Calculated properties

| Crystal | Symmetry | Method | Density [g/cm³] | States at Fermi level [per eV per atom] |
|---|---|---|---|---|
| orthorhombic PtNi₅Ti₂ | Cmcm, #63 | DFT-r2SCAN | 10.02 | 0.162 |